When amorphous ZnO-Ga2O3-MgO (20.5 mol% MgO and 13.6 mol% Ga2O3, balance ZnO) is calculated with r²SCAN+rVV10 (remark: a learned potential made the glass), the density ρ is 5.02 g/cc.
When Rh7Ho4Ge6 [Im-3m] is calculated with r²SCAN, the EPC constant λ is 0.36, the percentage of the electron-phonon coupling constant λ from the three lowest branches is 8 %, the superconducting transition temperature neglecting 4f magnetic moments is 0.12 K, the superconducting transition temperature from an anisotropic calculation without 4f moments is 0.20 K, the McMillan superconducting critical temperature in the absence of 4f moments is 0.13 K and the Allen–Dynes Tc neglecting 4f magnetic moments is 0.14 K.
We ran GGA-PBEsol on Tl3YAc2Te6 [C2/m] and found that its average volume per atom is 37 Å³ per atom.
When CaP6N12H4 [Cmce] is calculated with r²SCAN, the formation enthalpy is -0.7 eV/atom.
When Mg3In2O6 [R3m] is calculated with HSEsol, the effective mass of electrons is 0.36 m_e.
We ran r²SCAN on the a-Ga0.7Sc0.3O1.29N0.14/Si insulator-semiconductor interface (remark: a learned potential made the glass; this method failed its lab check) and found that its mass density of the insulator is 4.632 g/cc and its ε∞ of the gate dielectric is 3.853.
We ran r²SCAN on the (001) surface of Ga4CuPtSc2 [Amm2] (top layer Sc, then 2 Ga and Cu) and found that its vacuum work function is 3.8 eV.
We ran r²SCAN+U on Ga3Fe8O16 [Cmc21] and found that its formation enthalpy is -1.8 eV/atom.
When Cu2Ba2P2Te2O13 [C2/c] is calculated with r²SCAN+U, the average Ba Bader charge is 1.69 e, the average Cu Bader charge is 1.27 e, the average P Bader charge is 3.85 e, the average Te Bader charge is 2.34 e and the average O Bader charge is -1.41 e.
We ran r²SCAN on In8IrSc2 [P4/mmm] and found that its ωp is 4.54 eV, its r.m.s. Fermi speed is 7.00 ×10⁵ m/s, its ρ·λ is 17.6 ×10⁻¹⁶ Ω m², its ħω_p,min is 3.59 eV, its largest principal value of ωp is 4.94 eV and its resistivity–mean free path product along the best axis is 15.3 ×10⁻¹⁶ Ω m².
We ran PBEsol+D3 on SrS3 [Aea2] and found that its calculated lowest direct bandgap is 0.767 eV.
We ran r²SCAN on Al8YSr3 [R3m] and found that its elastic modulus c11 is 118 GPa, its elastic modulus c12 is 28.9 GPa, its elastic modulus c13 is 29.4 GPa, its elastic modulus c33 is 118 GPa, its elastic modulus c44 is 45.1 GPa and its elastic modulus c14 is 1.5 GPa.
When TiAg2Cs2S4 [P42/mcm] is calculated with r²SCAN+rVV10, the lattice vibrational free energy at 50 K is 29 meV per atom, the lattice vibrational free energy at 100 K is 23 meV per atom, the lattice vibrational free energy at 200 K is -2 meV per atom, the lattice vibrational free energy at 298 K is -37 meV per atom, the lattice vibrational free energy at 600 K is -188 meV per atom and the lattice vibrational free energy at 1000 K is -446 meV per atom.
When La2TiInO6 [R-3] is calculated with SCAN, the largest on-site spin moment is 0.782 μ_B.
When an As_Te center in AgAsTeO6 [P-31c] is calculated with r²SCAN with HSE06 band edges (remark: further charges may be stable), the unpaired electron count at charge 0 is 1 and the unpaired electron count at charge -1 is 0.00.
When Al2HgCsI8 [P-3] is calculated with HSE, the calculated smallest direct band-gap energy Eg,dir is 0.81 eV and the calculated band gap in the presence of spin-orbit coupling is 0.68 eV.
We ran r²SCAN on Ga2RuSc3 [P4/mmm] and found that its incompressibility is 104 GPa.
When Al2MgSiP4 [I-42m] (temperature: 300) is calculated with r²SCAN+rVV10, the r2SCAN BTE lattice thermal conductivity along c at 300 K is 43.06 W/mK.
We ran MACE-MPA-0 (machine-learned potential) on IrAgCs2Cl6 [Fm-3m] and found that its average volume per atom is 28 Å³ per atom.
We ran r²SCAN on TlOs2Sc3 [P4/mmm] and found that its formation enthalpy is -0.5 eV/atom.
We ran r²SCAN+U on MnMg2O4 [Cmmm] (at a temperature of 300 K) and found that its ω at 50% κph accumulation is 144 cm^-1 and its ω at 90% κph accumulation is 338 cm^-1.
When Pb on Bi's site in AgBiCr2O8 [I-4] is calculated with r²SCAN with HSE06 band edges (remark: By its imaginary polar vibration the perfect crystal would distort at 0 K, and these numbers are for the undistorted form), the unpaired electron count at charge +1 is 0.00, the unpaired electron count at charge 0 is 1 and the unpaired electron count at charge -1 is 0.00.
We ran r²SCAN on OsSc3O [Cmcm] and found that its modulus of rigidity is 50.3 GPa and its modulus of elasticity in tension is 134 GPa.
When PdNaRbF6 [P312] is calculated with r²SCAN, the in-plane (ab) electron effective mass is 27 m_e and the conduction-band effective mass along c is 23 m_e.
We ran r²SCAN and r²SCAN+rVV10 on defect chalcopyrite Ga2MgSe4 and found that its highest infrared-active longitudinal optical mode frequency is 313 cm^-1.
We ran r²SCAN+rVV10 on C48H20Cl4 [P-1] and found that its energy spacing of the two uppermost valence bands is 0.01 eV.
We ran SevenNet-l3i5 (machine-learned potential) on V5Ir [Cmmm] (remark: without LO-TO splitting) and found that its top zone-centre optical mode is 283 cm^-1.
When Zr_i migration in YF3 [Pnma] (orthorhombic, +4 charge state) is calculated with r²SCAN (remark: The lowest form's or the saddle's largest moves, in the smaller cell and then in HSE06, add up to over 0.8 Å, so HSE06's value is less sure), the migration energy along [0 1 0] is 1.48 eV and the activation barrier for 3D migration (upper bound) is 1.86 eV.
When NbW2B2 [P4/mbm] is calculated with HSE, the lowest zone-centre optic mode frequency (negative when imaginary) is 88.16 cm^-1.
We ran r²SCAN+rVV10 on NiNb2Se2S4 [C2/m] (at a temperature of 600 K) and found that its median phonon MFP for thermal transport is 39 nm, its κ-weighted median phonon speed is 2.9 km s⁻¹ and its median relaxation time of heat-carrying phonons is 11 ps.
When Ni2ZrCa [P4/mmm] is calculated with r²SCAN, the per-atom electron population of the occupied Zr(4d) states is 3.3, the zirconium 4d band centre (filled states only, Fermi level at zero) is -2.49 eV, the per-atom electron population of the occupied Ni(3d) states is 8.9 and the nickel 3d band centre (filled states only, Fermi level at zero) is -1.86 eV.
When BeCsH3 [C2/m] is calculated with r²SCAN, the modulus of rigidity is 6.4 GPa, the modulus of elasticity in tension is 16.6 GPa, the lateral contraction ratio ν is 0.29, the density ρ is 2.84 g/cc, the bulk modulus B is 12.9 GPa and the universal anisotropy index A^U is 1.7.